Computed values

Formula	Symmetry	Method	Result
Sc2HfB6	#166	r2SCAN	formation energy -1.0 eV atom⁻¹
Zr6Fe2Cu	#71	r2SCAN	net spin moment 0.0 μB/atom